Calculated properties

DFT (r2SCAN) predicts that the (131) face of HfZrCuSi$_{4}$ (space group Cmcm) has an electron work function of 4.4 eV.

DFT (r2SCAN) predicts that the (001) face of La$_{6}$Ti$_{3}$O$_{5}$Se$_{9}$ (space group C2/m) (Se-terminated, with Se, LaTiSe (out of La$_{2}$TiSe) and Se beneath) has an electron work function of 4.0 eV.

hybrid DFT (HSE06) gives the (110) surface of HfPdCu (space group I4mm) (11.9 Å film) an electron work function of 4.4 eV.

r2SCAN+rVV10 predicts that the (01-13) face of AcMg$_{2}$Bi$_{2}$ (space group P-3m1) has an electron work function of 3.4 eV.

DFT (r2SCAN) predicts that the (111) surface of WCoP (space group Pnma) (no spin) has an electron work function of 4.6 eV.

DFT (r2SCAN) gives the (100) surface of NbPd2Pt (space group Pmmn) an electron work function of 4.8 eV.

DFT (r2SCAN) gives the (001) face of BaAg$_{2}$Sn$_{2}$ (space group I4/mmm) (Sn-terminated, with 2 Ag beneath) an electron work function of 4.4 eV.

DFT (r2SCAN) gives the (310) surface of CaAl12 (space group I4/mmm) an electron work function of 4.0 eV.

DFT (r2SCAN) predicts that the (100) surface of L12 Pt3Zn (space group Pm-3m) (ending in 2 Pt over PtZn) has an electron work function of 5.5 eV.

DFT (r2SCAN) gives the (001) surface of BaCo2P2 (space group I4/mmm) an electron work function of 1.9 eV.

DFT (r2SCAN) predicts that the (011) face of Y$_{6}$Co$_{2}$Ga (space group Immm) (Y-terminated, with Co beneath) has an electron work function of 3.0 eV.

AM05 gives the (10-10) face of NaLuSe$_{2}$ (space group R-3m) (10.4 Å thick film) an electron work function of 3.8 eV.

DFT (r2SCAN) predicts that the (110) surface of Cu3Al (space group P4/mmm) (ending in CuAl over 2 Cu) has an electron work function of 4.3 eV.

r2SCAN+SOC predicts that the (110) face of Hf$_{2}$AgCu (space group P4mm) (11.7 Å thick film) has an electron work function of 4.3 eV.

DFT (r2SCAN) gives the (001) face of Mn$_{2}$RuSn (space group I-4m2) (MnRu-terminated, with MnSn beneath) an electron work function of 4.3 eV.

DFT (r2SCAN) gives the (10-11) face of Sc$_{9}$Ga$_{3}$O$_{2}$ (space group P-3m1) (Sc$_{6}$O$_{2}$-terminated, with Sc$_{3}$Ga$_{3}$ beneath) an electron work function of 3.4 eV.

DFT (r2SCAN) gives the (110) surface of CaNiH3 (space group Pm-3m) (no spin) an electron work function of 3.4 eV.

HSE03 predicts that the (100) face of PtAgCu$_{2}$ (space group I4/mmm) (6.0 Å thick film) has an electron work function of 4.8 eV.

DFT (r2SCAN) predicts that the (001) face of TaNb$_{4}$C$_{4}$ (space group I4/m) (TaNb$_{4}$C$_{4}$-terminated, with TaNb$_{4}$C$_{4}$ beneath) has an electron work function of 3.7 eV.

DFT (r2SCAN) predicts that the (001) surface of Sc5TiB8O2 (space group P2/m) has an electron work function of 4.2 eV.

hybrid DFT (HSE06) predicts that a (10-11) film of Ni$_{2}$AuIn$_{4}$ (slab thickness of about 7 Å, indexed in the ordered cell, In atoms nearest the surface replaced with Sn) has an electron work function of 4.2 eV.

DFT (r2SCAN) predicts that the (110) surface of Ca2PbN2 (space group P42/mbc) has an electron work function of 3.3 eV.

hybrid DFT (HSE06) gives the (101) face of Y$_{2}$Sc$_{4}$Sn$_{3}$O$_{2}$ (space group I4/mmm) (4.3 Å thick film) an electron work function of 2.9 eV.

hybrid DFT (HSE06) gives the (0001) surface of Mn3Fe (space group P63/mmc) (11.7 Å film) an electron work function of 5.0 eV.

DFT (r2SCAN) predicts that the (100) surface of Ni4Ge3Si (space group P21/m) (ending in half a plane of Ni over Ni) has an electron work function of 4.8 eV.

rVV10 predicts that the (001) face of HfTaSe (space group P4/nmm) has an electron work function of 4.2 eV.

DFT (r2SCAN) gives the (130) surface of AlZr6N4 (space group Cmcm) an electron work function of 3.2 eV.

DFT (PBEsol) gives the (001) face of Fe$_{6}$CoPd$_{5}$ (space group Immm) (16.8 Å thick film) an electron work function of 4.7 eV.

DFT (r2SCAN) gives the (100) face of perovskite-type LuRh$_{3}$B (Rh$_{2}$B-terminated, with LuRh beneath) an electron work function of 5.3 eV.

DFT (r2SCAN) gives the (0001) face of Hf$_{2}$S (space group P-3m1) (terminated by a half layer of S, with Hf beneath) an electron work function of 4.9 eV.

DFT (r2SCAN) gives the (10-11) face of ZrTi$_{3}$Sb$_{4}$ (space group R3) (TiSb-terminated, with Sb beneath) an electron work function of 4.2 eV.

DFT (r2SCAN) predicts that the (110) face of Ca$_{4}$Al$_{2}$N (space group I4$_{1}$/amd) (6.8 Å thick film) has an electron work function of 2.7 eV.